Formula & Symmetry & Method & Remark & Formation enthalpy [eV/atom] \\
\hline
α-CuGaO$_{2}$ & - & MACE-MPA-0 (machine-learned potential) & - & -1.47 \\
tetragonal ordered Ta$_{0.2}$Nb$_{0.8}$ & I4/mmm, #139 & HSE & doubtful: it includes the strain energy of another functional's geometry & 0.00 \\
ErSi & Cmcm & r²SCAN & - & -0.90 \\
tetragonal Hf$_{2}$Ni$_{9}$Sn & P4/mmm, #123 & GGA-PBEsol & - & -0.43 \\
tetragonal TiNb$_{5}$Ir$_{2}$ & P$\bar{4}$m2, #115 & r²SCAN & - & -0.53 \\
trigonal YScCS & P$\bar{3}$m1, #164 & PET-MAD-S 1.6 (machine-learned potential) & - & -1.54 \\
rhombohedral MgZrF$_{6}$ & R$\bar{3}$, #148 & RPA@r2SCAN & doubtful: it includes the strain energy of another functional's geometry & -3.87 \\
RbF3 & P212121 & r²SCAN & - & -1.56 \\
orthorhombic CaWB$_{4}$ & Cmmm, #65 & r²SCAN & - & -0.38 \\
L12 Ni3Mn & Pm-3m & r²SCAN & doubtful: it includes the strain energy of another functional's geometry & -0.20 \\
tetragonal LaMg$_{2}$Ga$_{2}$ & P4/mmm, #123 & r²SCAN & - & -0.48 \\
SbSeCl & R3m & r2SCAN+D3(BJ) & - & -0.60 \\